Computed values

| Compound | Symmetry | Method | Unit cell volume (Z = 1) [Å³] |
|---|---|---|---|
| Ca₃BeV₁₂O₃₂ | P1 | HSE06 | 644.6 |